- GeV₂S₇ in #164: r²SCAN+rVV10 magnetic moment 0.00 μB/atom